| Formula | Symmetry | System | Method | Remark | Magnetization M [μ_B/atom] |
|---|---|---|---|---|---|
| CeOsSi | P4/nmm | - | r²SCAN | - | 0.0 |
| CdNi2AsO6 | P1 | - | r²SCAN+U | - | 0.0 |
| Rb3CuMg2Br9 | C2/m | - | r²SCAN+rVV10 | - | 0.0 |
| KSc4Zr6C9F2 | R-3m | - | r²SCAN+rVV10 | - | 0.0 |
| Ag3 Fe1 O8 V2 | C2/c | - | r²SCAN+U | - | 0.0 |
| Ni2 Rh1 Ru1 | I-4m2 | - | r²SCAN | - | 0.0 |
| As2 Cu2 Sr1 | I4/mmm | - | r²SCAN | - | 0.0 |
| Co3 Nb1 Ni2 | P4/mmm | - | GGA-PBEsol | - | 0.9 |
| C14H8Fe2N6O4S4 | P-1 | at 2 GPa | DFT-LDA | - | 0.1 |
| Mn5(AsO4)3Cl | P63/m | - | r²SCAN+U | - | 0.0 |
| B3 O6 Tb1 | C2 | - | r²SCAN | 4f moments left out | 0.0 |
| Na3 O4 Pu1 | Fmmm | +3.6% (001) biaxial strain, out-of-plane dimension fixed | PBE0 | - | 0.4 |
| Hf1 Ni2 Rh1 | P4/mmm | - | r²SCAN | - | 0.2 |
| BaZr4Tc3Sb | Cmmm | - | r²SCAN | - | 0.0 |
| Mo5 Ti2 V2 | P1 | - | r²SCAN | - | 0.0 |
| C1 N5 Na3 | Pm-3m | - | SCAN | - | 0.0 |
| Fe5 Te4 | C2/m | - | r²SCAN | - | 0.0 |
| Al4 Co1 U1 | P-62m | - | r²SCAN | - | 0.0 |
| Na3Ce2NpTe6 | C2/m | - | r²SCAN+rVV10 | - | 0.5 |
| Ga7 Ge2 | Amm2 | - | r²SCAN | - | 0.0 |
| Fe3Pd4 | R3 | - | GGA-PBEsol | - | 1.5 |
| Mg3 Mn1 Te4 | P-4m2 | - | r²SCAN+rVV10 | - | 0.0 |
| Ce1 P4 Pa1 Sr2 | P2/m | - | r²SCAN+rVV10 | - | 0.1 |
| O9 Sr3 Ta2 V1 | P-3m1 | - | r²SCAN+U | - | 0.0 |